Simulation summary

According to r2SCAN, calcium gallogermanate [No. 5] has an energy above hull of 31 meV/atom, a cohesive energy of 5.28 eV/atom and a density of 4.57 g/cm³.
According to r2SCAN+rVV10, NaHI2 [No. 62] has an energy above hull of 38 meV/atom, a cohesive energy of 2.29 eV/atom, a density of 3.74 g/cm³ and a formation energy with spin-orbit coupling of -0.686 eV/atom.
According to r2SCAN, RbSe2IO8 [No. 12] has an energy above hull of 30 meV/atom, a cohesive energy of 3.25 eV/atom, a density of 4.09 g/cm³ and a formation energy with spin-orbit coupling of -0.764 eV/atom.
At the r2SCAN level, Sm2Bi2Ti3O12 [I4/mmm] (remark: 4f levels left out) shows an energy above hull of 35 meV/atom, a density of 7.45 g/cm³ and a formation energy with spin-orbit coupling of -2.903 eV/atom.
According to r2SCAN, orthorhombic Eu2TiO5 has an energy above hull of 0.0 meV/atom, a cohesive energy of 6.22 eV/atom and a density of 6.36 g/cm³.
At the r2SCAN+U level, ScVO3 [No. 148] shows an energy above hull of 46 meV/atom and a density of 4.37 g/cm³.
According to r2SCAN+rVV10, HPOF2 [Pbca] has an energy above hull of 26 meV/atom, a cohesive energy of 4.11 eV/atom and a density of 2.22 g/cm³.
According to r2SCAN+U, Ba2GaMoO6 [No. 139] has an energy above hull of 42 meV/atom and a density of 6.87 g/cm³.
According to r2SCAN+rVV10, C6H8N2 [No. 14] has an energy above hull of 167 meV/atom, a cohesive energy of 4.71 eV/atom and a density of 1.29 g/cm³.
At the r2SCAN+rVV10 level, CdZnSe2 [I-42d] shows an energy above hull of 4 meV/atom, a cohesive energy of 2.88 eV/atom and a density of 5.53 g/cm³.
According to r2SCAN+U, BaCr2(SeO3)4 [P-1] has an energy above hull of 0.0 meV/atom and a density of 4.54 g/cm³.
At the r2SCAN level, KTlF3 [P-1] shows an energy above hull of 39 meV/atom, a cohesive energy of 3.53 eV/atom, a density of 5.12 g/cm³ and a formation energy with spin-orbit coupling of -2.382 eV/atom.
At the r2SCAN level, M-fergusonite lutetium orthoniobate shows an energy above hull of 0.0 meV/atom, a cohesive energy of 7.11 eV/atom and a density of 7.75 g/cm³.
At the r2SCAN+U+rVV10 level, MnH2Br6 [C2/c] shows an energy above hull of 114 meV/atom and a density of 3.87 g/cm³.
At the r2SCAN+rVV10 level, InAlS3 [No. 11] shows an energy above hull of 96 meV/atom, a cohesive energy of 4.04 eV/atom and a density of 3.60 g/cm³.
According to r2SCAN+rVV10, Na3CmI6 [No. 5] has an energy above hull of 11 meV/atom, a cohesive energy of 3.11 eV/atom, a density of 4.71 g/cm³, a net moment of 7 μB per formula unit and a formation energy with spin-orbit coupling of -1.464 eV/atom.
At the r2SCAN+rVV10 level, C5H8BrIN2OS [No. 2] shows an energy above hull of 192 meV/atom, a cohesive energy of 4.25 eV/atom, a density of 2.40 g/cm³ and a formation energy with spin-orbit coupling of -0.264 eV/atom.
According to r2SCAN+U, CuMn3Cr2(PO4)6 [No. 1] has an energy above hull of 98 meV/atom and a density of 3.60 g/cm³.
According to r2SCAN, SrYCuS3 [Cmcm] has an energy above hull of 0.0 meV/atom, a cohesive energy of 5.07 eV/atom and a density of 4.27 g/cm³.
According to r2SCAN+rVV10, Cs4Pa3US12 [Im-3m] has an energy above hull of 0.0 meV/atom, a cohesive energy of 5.13 eV/atom, a density of 5.28 g/cm³ and a formation energy with spin-orbit coupling of -1.813 eV/atom.
According to r2SCAN+U, NiPd3O6 [No. 65] has an energy above hull of 0.0 meV/atom and a density of 7.21 g/cm³.
According to r2SCAN+rVV10, C9H6IN [No. 14] has an energy above hull of 277 meV/atom, a cohesive energy of 5.21 eV/atom, a density of 2.17 g/cm³ and a formation energy with spin-orbit coupling of 0.064 eV/atom.
According to r2SCAN, NdRhH6 [No. 166] (remark: 4f levels left out) has an energy above hull of 0.0 meV/atom and a density of 5.94 g/cm³.
According to r2SCAN, Ca2(PO4)Cl [Pbcm] has an energy above hull of 0.0 meV/atom, a cohesive energy of 5.64 eV/atom and a density of 3.01 g/cm³.
At the r2SCAN level, half-Heusler HoPtSb (remark: 4f levels left out) shows an energy above hull of 0.0 meV/atom, a density of 11.4 g/cm³ and a formation energy with spin-orbit coupling of -1.362 eV/atom.
According to r2SCAN, Tl3PbZn2F9 [No. 164] has an energy above hull of 26 meV/atom, a cohesive energy of 3.63 eV/atom, a density of 7.63 g/cm³ and a formation energy with spin-orbit coupling of -2.240 eV/atom.
According to r2SCAN, Cs2SbF8 [C2/m] has an energy above hull of 44 meV/atom, a cohesive energy of 3.55 eV/atom, a density of 3.47 g/cm³ and a formation energy with spin-orbit coupling of -2.549 eV/atom.
According to r2SCAN+rVV10, Cs2TeI4Cl2 [No. 139] has an energy above hull of 21 meV/atom, a cohesive energy of 2.54 eV/atom, a density of 4.44 g/cm³ and a formation energy with spin-orbit coupling of -1.143 eV/atom.
According to r2SCAN+U, SrCr10O15 [No. 64] has an energy above hull of 65 meV/atom and a density of 5.16 g/cm³.
At the r2SCAN+rVV10 level, platinum disulphide [No. 166] shows an energy above hull of 38 meV/atom, a cohesive energy of 4.50 eV/atom, a density of 6.47 g/cm³ and a formation energy with spin-orbit coupling of -0.409 eV/atom. Measurements on PtS2 (P-3m1) find a cohesive energy of 4.25 eV per atom (heats of formation) and a formation enthalpy of -108.8 kJ/mol. Measurements on PtS2 (hexagonal, P-3m1) find a density of 7.66 g/cm³ (powder).
At the r2SCAN+rVV10 level, Cs2SnSb2 [No. 72] shows an energy above hull of 0.0 meV/atom, a cohesive energy of 2.65 eV/atom, a density of 4.49 g/cm³ and a formation energy with spin-orbit coupling of -0.525 eV/atom.
At the r2SCAN+rVV10 level, C8H8Cl2N4 [No. 2] shows an energy above hull of 302 meV/atom, a cohesive energy of 4.73 eV/atom and a density of 1.69 g/cm³.